1. Mn2AlCr3Se8 [R-3m], (01-12) surface, ending in half a plane of Mn over 2 Se and AlCr and, on the other side, ending in half a plane of Mn over 2 Se and 2 Cr: r²SCAN average surface energy 0.64 J m⁻², energy of filled surface states above the top of the valence band 0.42 eV, mean direction-averaged surface stress (tensile positive) 0.5 N/m
2. CaLaPdAu [Amm2], (011) surface, ending in Ca over Pd and, on the other side, ending in La over Au: r²SCAN average surface energy 0.98 J m⁻², mean direction-averaged surface stress (tensile positive) 1.1 N/m
3. Sb2F13(0 1 2) surface [P-1], outermost layer F, subsurface F and F and, on the other side, outermost layer F, subsurface F, F, F and F: r2SCAN+rVV10 (remark: The work function lies outside the usual range, so it may be wrong) average surface energy 0.094 J m⁻², mean direction-averaged surface stress (tensile positive) -0.1 N/m
4. Ca2CrVO7(3 1 -1) surface [Cm], outermost layer half a plane of O, subsurface O, O, half a plane of O and CaCr and, on the other side, outermost layer half a plane of O, subsurface O, half a plane of O and Ca: r2SCAN+U average surface energy 0.58 J m⁻², energy of filled surface states above the top of the valence band 0.38 eV, mean direction-averaged surface stress (tensile positive) 0.5 N/m